First-principles data

Ca2InBi4 [I4/mmm]; r2SCAN+rVV10; reflectance (λ = 450 nm) 64 %; reflectance (λ = 550 nm) 67 %; reflectance (λ = 633 nm) 71 %; reflectance (λ = 650 nm) 73 %
ZrRu$_{2}$Si [No. 225], in the unit cell of TiRu$_{2}$Si; HSEsol; calculated electronic band gap 0.88 eV
YSc$_{5}$N$_{6}$ [No. 12], vacant yttrium site, optimal growth conditions for forming the defect; r2SCAN with HSE06 band edges; formation energy (E$_{F}$ = E$_{g}$/2) 5.33 eV
Gd2O3 [Ia-3]; GGA-PBEsol; electronic dielectric constant 4.53; ε$_{0}$ − ε$_{∞}$ 10.9; refractive index 2.13; linear birefringence 0.000; below-gap reflectance 0.130; clamped-ion polarisability 9.92 Å³ per formula unit [expt.: electronic permittivity 4.41 (square of refractive index), refractive index 1.96 (single crystal, median index)]